With r²SCAN+rVV10, we obtain for Zn3O2S (P2_1) a ΔEf of -1.39 eV atom⁻¹. With r²SCAN, we obtain for Sr6CaY2O9 (P-31m) (spin-orbit: if heavy) a ρ(300 K) for 8 nm × 8 nm wire (r2SCAN, SOC-corrected where applicable) of 55.7 μΩ cm. Calculations on antifluorite Na2S (Fm-3m) (at 300 K) with r²SCAN yield a heat-carrier mean free path (median) of 17 nm, a median phonon group velocity (heat-carrying modes) of 3.1 km s⁻¹ and a median lifetime of the phonons responsible for heat conduction of 4.9 ps. With r²SCAN+rVV10, we obtain for P-6m2 WN(0001)/P2_1/c La2SiO5(100) (remark: this method failed a lab check: work of separation) an interface separation energy of 1.75 J m⁻². With r²SCAN with HSE06 band edges, we obtain for N_Si in Ga2SiS (I-42d) (at the chemical potential limit most favorable to the defect) a formation energy ΔEf with the Fermi level at the center of the bandgap of 2.56 eV. With r²SCAN+U, we obtain for MnGa2MoO6 (C2/c) (remark: without LO-TO splitting) a highest optical phonon frequency at Γ of 758 1/cm. Calculations on Cu5O2(AsO4)2 (P-1) (at 300 K) with r²SCAN yield a median phonon group velocity (heat-carrying modes, κ_max direction) of 2.1 km s⁻¹ and a median lifetime of heat-carrying phonons along the direction of highest thermal conductivity of 4.3 ps. Calculations on ZnBeSi2N4 (I-4) with r²SCAN (remark: signs depend on the cell's orientation) yield a second harmonic generation (SHG) coefficient d14 of 2.50 pm/V and a second harmonic generation (SHG) coefficient d31 of 0.03 pm/V. With r²SCAN, we obtain for Cr2NiPd6 (Fmmm) a max. atomic-sphere spin moment ms of 3.02 Bohr magnetons. With HSE, we obtain for columbite-(Mn) (MnNb2O6) an ε(0) of 23.3. In the lab, it shows a static permittivity of 22.4 (ceramic, microwave frequency). Calculations on SiH3Cl (Cmc2_1) (external pressure of 4 GPa) with DFT-LDA yield a lowest ω_opt(Γ) (< 0 if imaginary) of 77.17 1/cm. Calculations on MgCd3S4 (P-4m2) with GGA-PBEsol yield a V/N of 24.1 Å^3/atom. With HSE, we obtain for Ba(O2)2 (C2/c) a computed band-gap energy of 0.22 eV. Calculations on BiScS3 (P2_1/m) with r²SCAN+rVV10 and r²SCAN yield a position of the strongest infrared absorption band of 188 1/cm, an IR intensity of the most intense mode of 913 km/mol, a sum of infrared (IR) band intensities of 3781 km/mol and a maximum polar LO phonon wavenumber of 380 1/cm. With r²SCAN, we obtain for BaPdSc2O6 (Cmcm) a net magnetic moment μ of 0.00 Bohr magnetons per atom. With r²SCAN, we obtain for Ca2RhF8 (C2/m) a mean Rh spin magnetic moment including the spin polarization it induces of 1 Bohr magnetons.